First-principles data

* MgCuAs in P3m1, (11-20) surface, 4.1 Å film: r2SCAN+D3(BJ)-ATM surface energy per unit area 0.96 J m⁻²
* Sr₂InAs₂ in Cmc2₁: r2SCAN+rVV10 imaginary part of the dielectric constant due to interband transitions at 0.5 eV 3.5, imaginary part of the dielectric constant due to interband transitions at 0.75 eV 3.2, imaginary part of the dielectric constant due to interband transitions at 1 eV 3.0, imaginary part of the dielectric constant due to interband transitions at 1.25 eV 4.8, imaginary part of the dielectric constant due to interband transitions at 1.5 eV 5.9, imaginary part of the dielectric constant due to interband transitions at 2 eV 5.5
* Zr₆PdSb₂ in P6̄2m: r²SCAN K0 122 GPa
* Gd₂AsCl₂ in P3̄m1: r2SCAN+rVV10 density of electronic states at εF 0.30 per eV per atom